Task: estimate the DFT-LDA result for Ir2Si (Fm-3m, No. 225).
Answer: volume of the conventional unit cell (12 atoms) 172.2 Å³

Q: What does r2SCAN meta-GGA give for KLiCdO2 (C2/m)?
A: The volume of the unit cell (Z = 4) is 305.0 Å³.

Task: estimate the r²SCAN+rVV10 result for Ag2Se (P212121).
Answer: cell volume V 235.6 Å³ and number of formula units Z 4

Task: estimate the r2SCAN meta-GGA result for NaInO2 (sodium indate) (R-3m, No. 166).
Answer: volume of the unit cell (hexagonal axes) 148.4 Å³ and number of formula units Z 3

Q: What does r2SCAN meta-GGA give for Ba2CuTe3 (Cmcm)?
A: The volume of the conventional unit cell is 1796 Å³ and the number of atoms in the cell is 48.

Q: What does PET-MAD-S 1.6 (machine-learned potential) give for BiLi2NbO6 (R-3, No. 148)?
A: The cell volume (hexagonal axes, Z = 3) is 334.4 Å³.

Q: What does WC give for chalcopyrite cadmium silicon arsenide (I-42d, No. 122)?
A: The volume of the unit cell (16 atoms) is 381.8 Å³ and the volume per atom is 23.86 Å³.

Task: estimate the r2SCAN meta-GGA result for B3CPd8 (P422, No. 89).
Answer: unit cell volume (Z = 1) 141.3 Å³

Q: What does r²SCAN+D3(BJ)-ATM give for Ba2MgIn3 (Cm)?
A: The unit cell volume is 390.1 Å³, the number of atoms in the cell is 12 and the volume per atom is 32.51 Å³.

Task: estimate the r2SCAN meta-GGA result for Hf4P3O (Cmmm).
Answer: cell volume V (Z = 2) 260.4 Å³

Task: estimate the r²SCAN+U result for Cs3NiO4 (I-42m, No. 121).
Answer: cell volume V (16 atoms) 384.3 Å³

Q: What does r2SCAN meta-GGA give for B4NbTi (P6/mmm, No. 191)?
A: The volume of the conventional unit cell (6 atoms) is 53.16 Å³.

Q: What does r²SCAN+U give for O24Re3Sr8Ti5 (P-1, No. 2)?
A: The volume of the unit cell is 486.8 Å³ and the number of atoms in the cell is 40.

Task: estimate the r2SCAN meta-GGA result for Ba3O7Ti2 (Fmm2, No. 42).
Answer: volume of the conventional unit cell 691.2 Å³ and number of atoms in the cell 48

Task: estimate the r2SCAN meta-GGA result for HgNaPb (P-6m2, No. 187).
Answer: unit cell volume 82.50 Å³, number of atoms in the cell 3 and volume per atom 27.50 Å³

Task: estimate the SevenNet-0 (machine-learned potential) result for BaPbSSe (R3m, No. 160).
Answer: unit-cell volume (hexagonal axes, 12 atoms) 383.8 Å³